Compound  Symmetry  System  Theory  Electronic heat capacity coefficient γ [mJ/(mol K²)]
Y2Ni2Ga  Immm  (100) surface, 4.1 Å film  PBEsol+DMFT  21.140
InAgPd2Sc4  R-3m  -1% biaxial strain in the (11-20) plane  PBEsol+DMFT  12.264
Ni3PtCuCo3  Fmmm  -  PBEsol+DMFT  194.72
Co2Ir3W  C2/m  -2.25% uniaxial strain along [001]  PBEsol+DMFT  23.370